r2SCAN meta-GGA predicts that Ag5ZnGa8 (space group I-4) has a calculated VBM–CBM gap of 0.0 eV.
vdW-DF gives Ti3GaC (space group Pm-3m) (+3% biaxial strain in the (001) plane) a calculated VBM–CBM gap of 0.0 eV.
HSE06 hybrid DFT gives ordered Hg0.5Mg0.5Se0.5Te0.5 (space group Pmn2_1, No. 31) a calculated VBM–CBM gap of 1.1 eV.
HSE06 hybrid DFT predicts that Pt5GaAs (space group P4/mmm) has a calculated VBM–CBM gap of 0.0 eV.
LDA+SOC predicts that LiVRuSi (space group F-43m) (remark: doubtful: the gap is so narrow that the bands may be crossed or inverted) has a calculated VBM–CBM gap of 0.0 eV.
HSE06 hybrid DFT predicts that Al10BeO16 (space group R3m, No. 160) has a calculated VBM–CBM gap of 6.9 eV.
HSE06 hybrid DFT gives Cu2As (space group Fm-3m, No. 225) a calculated VBM–CBM gap of 0.0 eV.
HSE06 hybrid DFT predicts that HgYNa2F8 (space group P-1, No. 2) has a calculated VBM–CBM gap of 2.1 eV.
r2SCAN meta-GGA predicts that In3Ca8 (space group P-1, No. 2) has a calculated VBM–CBM gap of 0.0 eV.
HSE06 hybrid DFT predicts that Mn3Na2O7 (space group P-1, No. 2) has a calculated VBM–CBM gap of 3.4 eV.
r2SCAN0 gives GaAg2NaF6 (space group P2_1/c, No. 14) a calculated VBM–CBM gap of 5.3 eV.
HSE06 hybrid DFT gives a random alloy of Hf0.633Ti0.367S3 (space group P21/m) a calculated VBM–CBM gap of 1.6 eV.
HISS predicts that a (100)-oriented film of Al2InZn2 (film thickness ~10 Å, plane indexed on the ordered lattice, Tl replacing the outermost In atoms) has a calculated VBM–CBM gap of 0.0 eV.
HSE06 hybrid DFT predicts that ZnCs2Cl4F (space group P4/mmm, No. 123) has a calculated VBM–CBM gap of 0.0 eV.
HSE06 hybrid DFT predicts that SnMnSb2O8 (space group Cmmm, No. 65) (remark: not the ground state; doubtful) has a calculated VBM–CBM gap of 0.6 eV.
HSE06 hybrid DFT gives ZrCuTlTe2Se (space group Cmcm, No. 63) a calculated VBM–CBM gap of 0.4 eV.